Task: estimate the r²SCAN result for amorphous Zr93Lu7 oxide (remark: a learned potential made the glass).
Answer: zero-frequency dielectric constant 25.600

Task: estimate the r²SCAN result for amorphous Si50Te50 (remark: a learned potential made the glass).
Answer: zero-frequency dielectric constant 12.199

Q: What does r²SCAN give for a-SnO2–HfO2–In2O3 (62.8 mol% SnO2, 30.9 mol% HfO2, 6.4 mol% In2O3) (remark: a learned potential made the glass)?
A: The zero-frequency dielectric constant is 16.436.

Task: estimate the r²SCAN result for a-HfO2–Ta2O5–Nb2O5 (73.4 mol% HfO2, 19.6 mol% Ta2O5, 7 mol% Nb2O5) (remark: a learned potential made the glass).
Answer: zero-frequency dielectric constant 18.771